Na2NiV2O4F6·2H2O (P21/c, #14) by r²SCAN+U -> vibrational contribution to the entropy at 50 K 25 J/(mol K), vibrational contribution to the entropy at 100 K 99 J/(mol K), vibrational contribution to the entropy at 200 K 258 J/(mol K), vibrational contribution to the entropy at 298 K 391 J/(mol K), vibrational contribution to the entropy at 600 K 676 J/(mol K), vibrational contribution to the entropy at 1000 K 911 J/(mol K)
CuGd2RbS4 (Cmcm, #63) by r2SCAN -> vibrational contribution to the entropy at 50 K 33.6 J/(mol K), vibrational contribution to the entropy at 100 K 100.0 J/(mol K), vibrational contribution to the entropy at 200 K 206.4 J/(mol K), vibrational contribution to the entropy at 298 K 278.4 J/(mol K), vibrational contribution to the entropy at 600 K 412.8 J/(mol K), vibrational contribution to the entropy at 1000 K 513.6 J/(mol K)
CoO12P3TiZn (R3c, #161) by r²SCAN+U -> vibrational contribution to the entropy at 50 K 22 J/(mol K), vibrational contribution to the entropy at 100 K 76 J/(mol K), vibrational contribution to the entropy at 200 K 196 J/(mol K), vibrational contribution to the entropy at 298 K 301 J/(mol K), vibrational contribution to the entropy at 600 K 544 J/(mol K), vibrational contribution to the entropy at 1000 K 752 J/(mol K)
YAgS2 (P3m1) by r2SCAN -> vibrational contribution to the entropy at 50 K 24.8 J/(mol K), vibrational contribution to the entropy at 100 K 58.0 J/(mol K), vibrational contribution to the entropy at 200 K 110.4 J/(mol K), vibrational contribution to the entropy at 298 K 146.4 J/(mol K), vibrational contribution to the entropy at 600 K 213.6 J/(mol K), vibrational contribution to the entropy at 1000 K 264.0 J/(mol K)
grossite (Al4CaO7) by r2SCAN -> vibrational contribution to the entropy at 50 K 7 J/(mol K), vibrational contribution to the entropy at 100 K 35 J/(mol K), vibrational contribution to the entropy at 200 K 108 J/(mol K), vibrational contribution to the entropy at 298 K 176 J/(mol K), vibrational contribution to the entropy at 600 K 341 J/(mol K), vibrational contribution to the entropy at 1000 K 482 J/(mol K) [measured: standard entropy = 177.82 J/(mol K) (298 K)]
Al2S5SeZn3 (R3, #146) by r2SCAN -> vibrational contribution to the entropy at 50 K 31 J/(mol K), vibrational contribution to the entropy at 100 K 96 J/(mol K), vibrational contribution to the entropy at 200 K 217 J/(mol K), vibrational contribution to the entropy at 298 K 307 J/(mol K), vibrational contribution to the entropy at 600 K 486 J/(mol K), vibrational contribution to the entropy at 1000 K 624 J/(mol K)
Cu7Mn (Fm-3m, #225) by r2SCAN -> vibrational contribution to the entropy at 50 K 18.4 J/(mol K), vibrational contribution to the entropy at 100 K 78.4 J/(mol K), vibrational contribution to the entropy at 200 K 185.6 J/(mol K), vibrational contribution to the entropy at 298 K 258.4 J/(mol K), vibrational contribution to the entropy at 600 K 393.6 J/(mol K), vibrational contribution to the entropy at 1000 K 494.4 J/(mol K)
CaNbF6 (P-1) by r2SCAN -> vibrational contribution to the entropy at 50 K 33.6 J/(mol K), vibrational contribution to the entropy at 100 K 86.4 J/(mol K), vibrational contribution to the entropy at 200 K 176.0 J/(mol K), vibrational contribution to the entropy at 298 K 240.8 J/(mol K), vibrational contribution to the entropy at 600 K 369.6 J/(mol K), vibrational contribution to the entropy at 1000 K 468.8 J/(mol K)
BaLu2Te4 (Pnma) by r²SCAN+rVV10 -> vibrational contribution to the entropy at 50 K 59.5 J/(mol K), vibrational contribution to the entropy at 100 K 146.3 J/(mol K), vibrational contribution to the entropy at 200 K 256.9 J/(mol K), vibrational contribution to the entropy at 298 K 324.8 J/(mol K), vibrational contribution to the entropy at 600 K 445.2 J/(mol K), vibrational contribution to the entropy at 1000 K 534.1 J/(mol K)
BaSiTeO6 (P-31c) by r2SCAN -> vibrational contribution to the entropy at 50 K 13.5 J/(mol K), vibrational contribution to the entropy at 100 K 41.4 J/(mol K), vibrational contribution to the entropy at 200 K 100.8 J/(mol K), vibrational contribution to the entropy at 298 K 154.8 J/(mol K), vibrational contribution to the entropy at 600 K 282.6 J/(mol K), vibrational contribution to the entropy at 1000 K 389.7 J/(mol K)
L10 GaTi (P4/mmm, #123) by r2SCAN -> vibrational contribution to the entropy at 50 K 3.2 J/(mol K), vibrational contribution to the entropy at 100 K 15.6 J/(mol K), vibrational contribution to the entropy at 200 K 40.2 J/(mol K), vibrational contribution to the entropy at 298 K 57.8 J/(mol K), vibrational contribution to the entropy at 600 K 91.4 J/(mol K), vibrational contribution to the entropy at 1000 K 116.4 J/(mol K)
pyrite-type CdSe2 by r²SCAN+rVV10 -> vibrational contribution to the entropy at 50 K 21.6 J/(mol K), vibrational contribution to the entropy at 100 K 53.4 J/(mol K), vibrational contribution to the entropy at 200 K 97.5 J/(mol K), vibrational contribution to the entropy at 298 K 125.7 J/(mol K), vibrational contribution to the entropy at 600 K 177.0 J/(mol K), vibrational contribution to the entropy at 1000 K 215.1 J/(mol K)
ScCoSi (Pnma) by r2SCAN -> vibrational contribution to the entropy at 50 K 2.4 J/(mol K), vibrational contribution to the entropy at 100 K 14.7 J/(mol K), vibrational contribution to the entropy at 200 K 45.9 J/(mol K), vibrational contribution to the entropy at 298 K 70.5 J/(mol K), vibrational contribution to the entropy at 600 K 119.1 J/(mol K), vibrational contribution to the entropy at 1000 K 156.6 J/(mol K)
MgZnTe2 (Pmn21) by r²SCAN+rVV10 -> vibrational contribution to the entropy at 50 K 28.0 J/(mol K), vibrational contribution to the entropy at 100 K 66.0 J/(mol K), vibrational contribution to the entropy at 200 K 122.0 J/(mol K), vibrational contribution to the entropy at 298 K 158.8 J/(mol K), vibrational contribution to the entropy at 600 K 226.8 J/(mol K), vibrational contribution to the entropy at 1000 K 277.2 J/(mol K)
LuO2Rb (R-3m, #166) by r2SCAN -> vibrational contribution to the entropy at 50 K 11.2 J/(mol K), vibrational contribution to the entropy at 100 K 35.6 J/(mol K), vibrational contribution to the entropy at 200 K 78.4 J/(mol K), vibrational contribution to the entropy at 298 K 110.8 J/(mol K), vibrational contribution to the entropy at 600 K 175.6 J/(mol K), vibrational contribution to the entropy at 1000 K 225.2 J/(mol K)
N2Pt (Pa-3, #205) by r2SCAN -> vibrational contribution to the entropy at 50 K 1.2 J/(mol K), vibrational contribution to the entropy at 100 K 7.2 J/(mol K), vibrational contribution to the entropy at 200 K 21.9 J/(mol K), vibrational contribution to the entropy at 298 K 36.6 J/(mol K), vibrational contribution to the entropy at 600 K 75.0 J/(mol K), vibrational contribution to the entropy at 1000 K 109.5 J/(mol K)